Simulation summary

compound; space group; system; method; remark; result
orthorhombic CeY2UO8; #47; -; r²SCAN shifted to the HSE06 gap; -; "lowest photon energy with direct absorption coefficient α_dir ≥ 1 μm⁻¹ 3.59 eV; calculated energy difference ΔE (absorption onset minus band gap) 0.74 eV; lowest photon energy with direct absorption coefficient α_dir ≥ 10 μm⁻¹ 3.75 eV; direct absorption coefficient at 589 nm 0.00 per μm; theoretical maximum power conversion efficiency of a 0.5 μm thick solar cell from direct absorption 1.4 %"
NbMnSi; Pnma; -; DFT (r2SCAN); -; bulk modulus 185 GPa
InGaF6; P-31c; neutral In vacancy, 48-atom cell, from the pure elements; DFT-LDA; doubtful: it includes the strain energy of another functional's geometry; defect formation enthalpy ΔH_f 13.63 eV
monoclinic MnFe3Al; #14; -; DFT (r2SCAN); -; magnetic moment 2.17 Bohr magnetons per atom
hexagonal Ni12Cu2Si7; #174; -; DFT (r2SCAN); -; "real part of the dielectric constant at a wavelength of 633 nm -2.6; imaginary part of the dielectric constant at a wavelength of 633 nm 18"
triclinic Bi3TaO7; #2; point defect Bi(i); r²SCAN with HSE06 band edges; further charges may be stable; "ZPL position for hole capture by a center of charge +1 2.06 eV; lattice relaxation energy for hole capture by the +1 charge state 0.92 eV; average phonon energy ⟨ħω⟩ for hole trapping at a defect of charge +1 35 meV; lower bound on the HR factor for hole capture at charge +1 26.4; ΔE_b (classical, nonradiative hole capture, q = +1) 0.36 eV; emission maximum assuming radiative hole capture by a center of charge +1 1.15 eV"
monoclinic Sr2GaSiP; #11; point defect Si(P), under the most favorable growth conditions for the defect; r²SCAN+rVV10 with HSE06 band edges; further charges may be stable; energy of defect formation with the Fermi level at the gap centre 1.03 eV
rhombohedral LaCr6S8; #148; point defect Se(S) (3-fold site), site fraction 1/16; DFT (PBEsol); -; DOS near E_F (about ±0.4 eV) 0.523 states/eV per atom
CaIr2Al9; P6/mmm; -; DFT (r2SCAN); -; DOS at E_F 0.14 per eV per atom
tetragonal ZnNiGeO4; #91; temperature: 300; Boltzmann equation in PET-OMat, on a structure that the potential relaxed and DFT didn't; without scattering by spins; "mean phonon thermal conductivity κ_ph at 300 K from the Peierls-Boltzmann equation with a learned interatomic potential 16.48 W/(m K); maximum directional lattice thermal conductivity κ_lat at T = 300 K (BTE with MLIP force constants) 17.57 W/(m K); κ_L along the lowest-κ direction at 300 K (MLIP, BTE) 15.93 W/(m K); highest-to-lowest directional ratio of lattice thermal conductivity κ_l at 300 K obtained by solving the BTE with a machine learning potential (MLP) 1.10; isotopically pure mean κ_L at 300 K (MLIP, BTE) 16.88 W/(m K); 300 K lattice thermal conductivity (LTC) along a from the Peierls–Boltzmann equation using a machine-learned potential 15.93 W/(m K)"
orthorhombic Mn3Co4Ge; #65; -; PBEsol+DMFT; -; "largest persistent d-electron local moment in the paramagnet 3.398 Bohr magnetons; largest instantaneous d-shell magnetic moment 3.587 Bohr magnetons"
rhombohedral Hf2Zr2TiO10; #160; -; DFT (PBEsol); -; electron effective mass 3.03 m_e
Fe3Pt6Cu; P21/m; -; DFT (r2SCAN); -; magnetic moment 1.18 Bohr magnetons per atom
L12 LaPd3; -; -; DFT (r2SCAN); -; bulk modulus 119 GPa
cubic Cs2MnFeC6N6; #225; -; mBEEF; -; maximum site-projected spin moment 4.536 Bohr magnetons
triclinic Na2Mn3O7; #2; -; r²SCAN+U; -; "density 3.91 g/cm3; formation energy with respect to competing phases -57 meV atom⁻¹"
cubic KCl(110) on chalcopyrite AgAlTe2(110), lattice match 2; -; -; r²SCAN+rVV10; -; "work of interfacial separation 0.485 J/m²; shortest film–substrate distance 2.31 Å; interface dipole (ID) -1.94 eV"
glassy In0.49Sn0.37Si0.14O1.755; -; -; r²SCAN+rVV10; a learned potential made the glass; "harmonic heat capacity at 100 K 0.167 kJ/(kg K); harmonic heat capacity at 150 K 0.245 kJ/(kg K); harmonic heat capacity at 200 K 0.306 kJ/(kg K); harmonic heat capacity at 250 K 0.353 kJ/(kg K); harmonic heat capacity at 300 K 0.387 kJ/(kg K); harmonic heat capacity at 400 K 0.433 kJ/(kg K)"
CrCl2; Pnnm; (010) surface, ending in Cl over Cr, from the bulk band edges; hybrid DFT (HSE06); -; CBM depth below vacuum 3.50 eV
cubic AuCdSb; #216; -; r²SCAN+SOC; The undoped crystal's own electrons and holes change the coefficient by 10 μV/K or more up to 10²¹ per cm³ at 300 K, up to 10²¹ at 600 K and up to 10²¹ at 900 K, and the second set's often at heavier doping and lower temperature too. Those values hang on the overlap, and on giving electrons and holes the same relaxation time. r2SCAN can close a real gap. HSE06 gives these bands no gap; "300 K intrinsic carrier concentration 2.1e+21 per cm³; 600 K intrinsic carrier concentration 2.1e+21 per cm³; 900 K intrinsic carrier concentration 2.2e+21 per cm³"
monoclinic CaTiVO5; #15; -; r²SCAN+U; -; "hole effective density of states (Nv) at 300 K 6.9e+19 per cm³; energy offset ΔE to the next same-spin valence band 0.30 eV; absolute energy difference between the majority- and minority-spin VBMs 2.55 eV"
Bi2Se2S; R-3m; -; r²SCAN+rVV10 shifted to the HSE06 gap; -; "long-wavelength refractive index 3.86; ε_inf 14.9; refractive index at 589 nm 5.14; long-wavelength refractive-index anisotropy 0.226; double refraction for 589 nm light 0.753; lowest photon energy with direct absorption coefficient α_dir ≥ 1 μm⁻¹ 1.27 eV"
CaNb6Ga; I4/mmm; -; DFT (r2SCAN); -; average volume per atom 19.9 Å^3/atom
HfMo2/SiGe(100) Schottky contact; -; -; DFT (r2SCAN); -; interfacial energy per unit area (γ_int) 0.21 J/m²
triclinic AgCu2SiF8; #2; -; r²SCAN shifted to the HSE06 gap; -; "calculated energy difference ΔE (absorption onset minus band gap) 0.04 eV; lowest photon energy with direct absorption coefficient α_dir ≥ 10 μm⁻¹ 0.70 eV; direct absorption coefficient at 589 nm 0.91 per μm"
triclinic CuWO4; #2; point defect Ta(W), site fraction 1/4; DFT (PBEsol); not the ground state; "DOS near E_F (about ±0.4 eV) 0.263 states/eV per atom; spin polarization near the Fermi level 1.46 %; maximum site-projected spin moment 0.545 Bohr magnetons"
rhombohedral KGdS2 (10-14); #166; -; DFT (r2SCAN); -; specific surface energy 0.44 J/m²
orthorhombic Ca6Ag2Al; #71; -; DFT (r2SCAN); -; average volume per atom 31.1 Å^3/atom
tetragonal Al2TeSe4 (1 0 1); #87; Se-terminated, with Al, Se and Te beneath; r²SCAN+rVV10; -; calculated surface gap 1.69 eV
tetragonal Ca2MgZn; #123; -; DFT (r2SCAN); -; "Mg quadrupolar coupling magnitude 1.07 MHz; highest-frequency Mg NQR line 0.322 MHz; zinc electric field gradient (V_zz) -0.06 ×10²¹ V/m²; EFG asymmetry parameter η at the Zn site 0.00; Zn quadrupolar coupling magnitude 0.190 MHz; highest-frequency Zn NQR line 0.057 MHz"
trigonal RbBaGaF6; #163; -; r²SCAN shifted to the HSE06 gap; -; "long-wavelength refractive index 1.45; ε_inf 2.11; refractive index at 589 nm 1.46; long-wavelength refractive-index anisotropy 0.023; double refraction for 589 nm light 0.023; Abbe no. 97"
SrNi2Cu3; Cmcm; -; DFT (r2SCAN); -; maximum ρλ over the transport axes 25.8 ×10⁻¹⁶ Ω m²